Computed values

DFT-r2SCAN gives L12 PtPd$_3$ a volume of the conventional unit cell (4 atoms) of 59.89 Å³.
r2SCAN+rVV10 predicts that Rb$_2$NiCl$_6$ (No. 225) has a unit cell volume (36 atoms) of 902.5 Å³ and a volume per atom of 25.07 Å³.
DFT-r2SCAN gives V6GaP (Pm-3) a cell volume of 102.4 Å³ and a number of atoms in the cell of 8.
DFT-PBEsol gives ThCr2Si2-type SrCo$_2$P$_2$ a unit cell volume (Z = 2) of 160.0 Å³.
DFT-r2SCAN gives V$_8$CN$_2$ (No. 12) a unit-cell volume of 247.1 Å³ and a number of formula units Z of 2.
DFT-r2SCAN gives ZnMo$_6$N$_6$ (No. 225) a volume of the unit cell of 577.7 Å³, a number of atoms in the cell of 52 and a volume per atom of 11.11 Å³.
r2SCAN+D3(BJ) gives TiZr$_3$SSe$_7$ (No. 156) a volume of the unit cell of 291.3 Å³, a number of formula units Z of 1 and a volume per atom of 24.27 Å³.
PET-OMAD-S (machine-learned potential) gives Ta2MoZn2 (P4/mbm) a unit-cell volume of 153.0 Å³, a number of atoms in the cell of 10 and a volume per atom of 15.30 Å³.